Simulation summary

| Formula | Space group | System | Functional | Lowest principal value of ρe-ph at room temperature from r2SCAN with any correction for spin-orbit interaction [micro-ohm cm] | Resistivity along the most resistive direction divided by that along the least resistive (r²SCAN, any spin-orbit correction included) | r2SCAN Ziman electron-phonon resistivity at 77 K, SOC-corrected where applicable [micro-ohm cm] | r2SCAN phonon-limited temperature coefficient of resistivity α at room temperature with any correction for spin-orbit coupling [% per K] | Drude momentum relaxation time of electrons at room temperature in r2SCAN, with any spin-orbit coupling correction included [fs] | Drude plasma frequency from r2SCAN, SOC-corrected where applicable [eV] |
|---|---|---|---|---|---|---|---|---|---|
| tetragonal NbCuGa2 | P4/mmm, #123 | spin-orbit: if heavy | DFT-r2SCAN | 7.83 | 1.10 | 1.16 | 0.368 | 23.2 | 5.04 |